Computed values

compound  space group  theory  result
GaAlS2Se  Cm  HSE12  cell volume 232.4 Å³; number of formula units Z 2
Zr3PO  R-3  SevenNet-0 (machine-learned potential)  cell volume (hexagonal axes, Z = 6) 503.8 Å³
RhSiS  P21/c  PET-MAD-S 1.6 (machine-learned potential)  cell volume (Z = 4) 187.6 Å³
Ga4BiAs3  P-43m  r²SCAN+rVV10  cell volume (Z = 1) 196.6 Å³
In4BP5  I-4m2  SCAN+rVV10  cell volume 443.9 Å³; number of formula units Z 2; volume per atom 22.19 Å³
palladium(II) selenide (PdSe)  P4_2/m  GGA-PBE  cell volume 327.8 Å³; number of atoms in the cell 16; volume per atom 20.49 Å³
W4Mo  Fmmm  PET-OMAD-S (machine-learned potential)  cell volume 312.7 Å³; number of formula units Z 4
Ga5N2As3  Imm2  mBEEF  cell volume (20 atoms) 351.8 Å³